DFT results

Crystal	Space group	Theory	Volume per atom [Å^3/atom]
Cu3AgO4 (copper silver oxide)	No. 69	SevenNet-0 (machine-learned potential)	12.1